Computed values

When Fm-3m ZrO2(111), distorted by relaxation, on I41/amd Mo2N(001) is calculated with r2SCAN+rVV10 (remark: it rests on a soft mode; an idealized interface; this method failed its lab check), the inverse interfacial capacitance density including ionic relaxation is -0.6 m²/F and the additional equivalent oxide thickness (EOT) including ionic relaxation is -0.2 angstrom.
Experiment gives AlN (P63mc) a density of 3.3 g/cm³ (ceramic, 99% purity). Experiment gives AlN (wurtzite, P63mc) a cohesive energy of 5.83 eV per atom. We ran DFT-r2SCAN on AlN (space group R3̄c, rhombohedral) and found that its mass per unit volume is 2.14 g/cm^3, its decomposition energy ΔEd (compound minus competing phases) is 602 meV atom⁻¹ and its E_coh is 5.22 eV atom⁻¹.